DFT results

When rhombohedral MoSTe (space group R3m) is calculated with PBEsol on HSE06 bands + SOC (remark: doubtful), the out-of-plane (c-axis) hole mobility at 300 K is 53.10 cm² V⁻¹ s⁻¹ and the μh,⊥ (⊥ to strained plane, T = 300 K) is 53.10 cm² V⁻¹ s⁻¹.